Task: estimate the r2SCAN+rVV10 result for LiSi2P3 (Cmc21).
Answer: total spin moment per formula unit 0.00 μB